Computed values

formula  symmetry  method  remark  result
Mg2PbXe  R-3m  r²SCAN  -  volume of the conventional unit cell (hexagonal axes) 536.8 Å³; number of atoms in the cell 12
HgAsOSe  C2  DFT-LDA  -  cell volume V 311.0 Å³; number of formula units Z 4; volume per atom 19.43 Å³
SnPbZr6O8F12  F-43m  GGA-PBEsol  -  cell volume V (112 atoms) 1290 Å³
TiCuAl2  P4/mmm  r²SCAN  -  unit cell volume (Z = 1) 57.80 Å³; volume per atom 14.45 Å³
CoPtNi2  I-4m2  EAM (force field)  -  volume of the conventional unit cell (Z = 2) 92.84 Å³
Hf3Zr3SiC2N3  Cm  GGA-PBEsol  -  unit cell volume 313.6 Å³; number of atoms in the cell 24; volume per atom 13.07 Å³
HfNb3Si2Ge2  Pm  PET-MAD-S 1.6 (machine-learned potential)  -  volume of the conventional unit cell 130.2 Å³; number of formula units Z 1
MnAl2O4 spinel  Fd-3m  HSE06+D3  D3 may have made this false  conventional cell volume 537.0 Å³; number of atoms in the cell 56
Cd2Zn5Fe2S10  P-4  r2SCAN+rVV10  -  unit cell volume 1584 Å³; number of formula units Z 4
BaSnF4  P4/nmm  PBE+D3(BJ)  -  cell volume V 210.1 Å³; number of formula units Z 2
cubic perovskite PbSnO3  -  GGA-PBE  -  unit cell volume (5 atoms) 69.67 Å³
PbTi3N2  P6_3/mmc  r²SCAN  -  volume of the conventional unit cell (12 atoms) 158.0 Å³
RuIrGeSi  P4mm  r²SCAN  -  unit-cell volume 53.92 Å³; number of formula units Z 1
PdSi2  Fm-3m  vdW-DF-C09  -  unit-cell volume (12 atoms) 196.2 Å³
Mg2NiAg  Fm-3m  SCAN  -  unit cell volume 249.0 Å³; number of atoms in the cell 16; volume per atom 15.56 Å³
SrIn6Zn4  P-6m2  OFR2  -  conventional cell volume 246.1 Å³; number of atoms in the cell 11